DFT results

Co3Ni13 intermetallic (space group Amm2)
functional: r2SCAN
plasma frequency: 5.92 eV
rms Fermi velocity: 3.30 ×10⁵ m/s
resistivity times mean free path: 7.73 ×10⁻¹⁶ Ω m²
lowest plasma frequency: 5.79 eV
highest plasma frequency: 6.16 eV
resistivity times mean free path along best axis: 6.71 ×10⁻¹⁶ Ω m²

BeS (space group P42/mnm)
functional: PBEsol
volume: 14.8 Å³/atom